Simulation summary

DFT-r2SCAN run on NdMn3V4O12 (Im-3) finished: volume of the conventional unit cell = 411.6 Å³, number of atoms in the cell = 40, volume per atom = 10.29 Å³
AM05 run on MoW2N3 (R32) finished: volume of the conventional unit cell (hexagonal axes, 18 atoms) = 179.9 Å³
EAM (force field) run on Fe5Co2Pt (R3m) finished: volume of the conventional unit cell (hexagonal axes, Z = 3) = 275.7 Å³, volume per atom = 11.49 Å³
PBE+U run on K3NiFeO4 (Cmcm) finished: volume of the conventional unit cell (Z = 4) = 610.9 Å³
DFT-r2SCAN run on Ni3Ag2Ge (P-1) finished: volume of the conventional unit cell (18 atoms) = 241.0 Å³
r²SCAN+D3(BJ) run on HfZr3Se6Te2 (P3m1) finished: volume of the conventional unit cell = 320.9 Å³, number of formula units Z = 1
B3LYP run on BeCd7SnSi7As12P4 (P1) finished: volume of the conventional unit cell (32 atoms) = 770.6 Å³, volume per atom = 24.08 Å³
EAM (force field) run on FeCoPt5Ni3 (Cm) finished: volume of the conventional unit cell = 254.1 Å³, number of atoms in the cell = 20, volume per atom = 12.70 Å³
PET-OMat-S (machine-learned potential) run on In3Al2As4Sb (R3m) finished: volume of the conventional unit cell (hexagonal axes) = 850.1 Å³, number of formula units Z = 3
r²SCAN+D4 run on P4S4 (R3m) finished: volume of the conventional unit cell (hexagonal axes) = 638.9 Å³, number of atoms in the cell = 24, volume per atom = 26.62 Å³
optB86b-vdW run on tetragonal CsPb2Br5 finished: volume of the conventional unit cell = 1070 Å³, number of atoms in the cell = 32, volume per atom = 33.45 Å³
SevenNet-l3i5 (machine-learned potential) run on BaIrSiO6 (P312) finished: volume of the conventional unit cell = 127.6 Å³, number of atoms in the cell = 9
DFT-r2SCAN run on Sc2PdGa2 (Amm2) finished: volume of the conventional unit cell (Z = 2) = 181.0 Å³, volume per atom = 18.10 Å³
DFT-r2SCAN run on Pb4SSeTe2 (Fmmm) finished: volume of the conventional unit cell = 2012 Å³, number of formula units Z = 8
DFT-PBEsol run on Ta2NbMo3 (R-3m) finished: volume of the conventional unit cell (hexagonal axes) = 306.1 Å³, number of atoms in the cell = 18
rVV10 run on SiTe (R-3m) finished: volume of the conventional unit cell (hexagonal axes, 12 atoms) = 321.3 Å³